Computed values

crystal, space group, case, theory, remark, net spin moment of the cell [μB]
Ga5Al3P3As5, "P3m1, No. 156", "Ga_i^0 center, 48-atom cell", DD-r2SCANH, doubtful, 1